Sc₆Au₅In (space group Immm) by r2SCAN meta-GGA => field gradient Vzz (In) 2.27 ×10²¹ V/m², field gradient's asymmetry (In) 0.01, quadrupole coupling size (In) 42.4 MHz, highest NQR line (In) 7.07 MHz
Zr₅NbRu₆ (space group Immm) by r2SCAN meta-GGA => field gradient Vzz (Nb) 0.56 ×10²¹ V/m², field gradient's asymmetry (Nb) 0.36, quadrupole coupling size (Nb) 4.34 MHz, highest NQR line (Nb) 0.715 MHz
Bi₅CoFe₄O₁₅ (space group P1) by r²SCAN+U => field gradient Vzz (Co) 15.0 ×10²¹ V/m², field gradient's asymmetry (Co) 0.06, quadrupole coupling size (Co) 152 MHz, highest NQR line (Co) 32.5 MHz
Ca₃SnBr₈ (space group R-3m) by r²SCAN+rVV10 => field gradient Vzz (Ca) 0.82 ×10²¹ V/m², field gradient's asymmetry (Ca) 0.30, quadrupole coupling size (Ca) 0.805 MHz, highest NQR line (Ca) 0.171 MHz, field gradient Vzz (Sn) 2.44 ×10²¹ V/m², field gradient's asymmetry (Sn) 0.00
Mn₂PuSe₄ (space group Cmcm) by r2SCAN meta-GGA => field gradient Vzz (Mn) -2.94 ×10²¹ V/m², field gradient's asymmetry (Mn) 0.06, quadrupole coupling size (Mn) 23.5 MHz, highest NQR line (Mn) 7.04 MHz
Cs₂MnSe₂ (space group Ibam) by r²SCAN+rVV10 => field gradient Vzz (Cs) -4.29 ×10²¹ V/m², field gradient's asymmetry (Cs) 0.20, quadrupole coupling size (Cs) 0.356 MHz, highest NQR line (Cs) 0.076 MHz, field gradient Vzz (Mn) -1.73 ×10²¹ V/m², field gradient's asymmetry (Mn) 0.27
Mn₅FeCo₄ (space group P4/mmm) by r2SCAN meta-GGA => field gradient Vzz (Fe) -2.86 ×10²¹ V/m², field gradient's asymmetry (Fe) 0.00
Y₅Ga₂As (space group I4/mcm) by r2SCAN meta-GGA => field gradient Vzz (Ga) -5.56 ×10²¹ V/m², field gradient's asymmetry (Ga) 0.10, quadrupole coupling size (Ga) 23.0 MHz, highest NQR line (Ga) 11.5 MHz, field gradient Vzz (As) -5.30 ×10²¹ V/m², field gradient's asymmetry (As) 0.00
PbMnCr₂O₈ (space group C2/m) by r²SCAN+U => field gradient Vzz (Cr) 0.98 ×10²¹ V/m², field gradient's asymmetry (Cr) 0.08, quadrupole coupling size (Cr) 3.54 MHz, highest NQR line (Cr) 1.77 MHz
SrZn₂Ga₂ (space group I4/mmm) by r2SCAN meta-GGA => field gradient Vzz (Sr) 2.37 ×10²¹ V/m², field gradient's asymmetry (Sr) 0.00, quadrupole coupling size (Sr) 17.5 MHz, highest NQR line (Sr) 2.91 MHz, field gradient Vzz (Zn) -1.96 ×10²¹ V/m², field gradient's asymmetry (Zn) 0.00
Tl₃Bi₃ZrTe₈ (space group R-3m) by r²SCAN+rVV10 => field gradient Vzz (Zr) 0.186 ×10²¹ V/m², field gradient's asymmetry (Zr) 0.00, quadrupole coupling size (Zr) 0.792 MHz, highest NQR line (Zr) 0.238 MHz
La3AcH8 (space group Pm-3m) by r2SCAN meta-GGA => field gradient Vzz (La) -1.68 ×10²¹ V/m², field gradient's asymmetry (La) 0.00, quadrupole coupling size (La) 8.38 MHz, highest NQR line (La) 1.79 MHz, field gradient Vzz (Ac) 0.00 ×10²¹ V/m², field gradient Vzz (H) -0.02 ×10²¹ V/m²
CrFe₅Ir₆ (space group Immm) by r2SCAN meta-GGA => field gradient Vzz (Cr) 2.11 ×10²¹ V/m², field gradient's asymmetry (Cr) 0.92, quadrupole coupling size (Cr) 7.65 MHz, highest NQR line (Cr) 4.33 MHz
Cs₂CuPu₃O₁₂ (space group P-1) by r²SCAN+U => field gradient Vzz (Cs) -3.15 ×10²¹ V/m², field gradient's asymmetry (Cs) 0.33, quadrupole coupling size (Cs) 0.261 MHz, highest NQR line (Cs) 0.055 MHz, field gradient Vzz (Cu) -15.8 ×10²¹ V/m², field gradient's asymmetry (Cu) 0.13
Ti₅GaTe₂ (space group I4/mcm) by r2SCAN meta-GGA => field gradient Vzz (Ga) 4.25 ×10²¹ V/m², field gradient's asymmetry (Ga) 0.00, quadrupole coupling size (Ga) 17.6 MHz, highest NQR line (Ga) 8.78 MHz, field gradient Vzz (Te) 11.6 ×10²¹ V/m², field gradient's asymmetry (Te) 0.79
AgIn₅Se₄S₄ (space group P-42m) by r²SCAN+rVV10 => field gradient Vzz (Ag) -1.51 ×10²¹ V/m², field gradient's asymmetry (Ag) 0.00, field gradient Vzz (Se) -24.6 ×10²¹ V/m², field gradient's asymmetry (Se) 0.29, field gradient Vzz (S) -8.13 ×10²¹ V/m², field gradient's asymmetry (S) 0.14
Cs₈Au₃HBr₄ (space group R-3m) by r²SCAN+rVV10 => field gradient Vzz (H) 0.00 ×10²¹ V/m²
ordered LaNi₂Ge₁.₅Si₀.₅ (space group P-4m2) by r2SCAN meta-GGA => field gradient Vzz (La) 3.28 ×10²¹ V/m², field gradient's asymmetry (La) 0.25, quadrupole coupling size (La) 16.3 MHz, highest NQR line (La) 3.48 MHz, field gradient Vzz (Si) -3.97 ×10²¹ V/m², field gradient's asymmetry (Si) 0.00
Sc₂In₂S (space group R-3m) by r2SCAN meta-GGA => field gradient Vzz (Sc) -0.21 ×10²¹ V/m², field gradient's asymmetry (Sc) 0.00, quadrupole coupling size (Sc) 1.14 MHz, highest NQR line (Sc) 0.244 MHz, field gradient Vzz (In) -23.8 ×10²¹ V/m², field gradient's asymmetry (In) 0.00
Y2AgGe (space group P21/m) by r2SCAN meta-GGA => field gradient Vzz (Ag) 13.9 ×10²¹ V/m², field gradient's asymmetry (Ag) 0.52, field gradient Vzz (Ge) 0.98 ×10²¹ V/m², field gradient's asymmetry (Ge) 0.41, quadrupole coupling size (Ge) 4.66 MHz, highest NQR line (Ge) 0.766 MHz
C₁₅H₁₃ClN₄O₄ (space group P-1) by r²SCAN+rVV10 => field gradient Vzz (Cl) 0.88 ×10²¹ V/m², field gradient's asymmetry (Cl) 0.36, quadrupole coupling size (Cl) 1.74 MHz, highest NQR line (Cl) 0.889 MHz
Sr3Zn9In2 (space group Immm) by r2SCAN meta-GGA => field gradient Vzz (In) -5.12 ×10²¹ V/m², field gradient's asymmetry (In) 0.43, quadrupole coupling size (In) 95.5 MHz, highest NQR line (In) 15.7 MHz
NASICON-type CuTi₂(PO₄)₃ by r2SCAN meta-GGA => field gradient Vzz (Cu) 3.47 ×10²¹ V/m², field gradient's asymmetry (Cu) 0.00, quadrupole coupling size (Cu) 18.5 MHz, highest NQR line (Cu) 9.24 MHz, field gradient Vzz (Ti) 0.102 ×10²¹ V/m², field gradient's asymmetry (Ti) 0.00
Mg₆Ga₅Sn (space group Immm) by r2SCAN meta-GGA => field gradient Vzz (Sn) -7.32 ×10²¹ V/m², field gradient's asymmetry (Sn) 0.05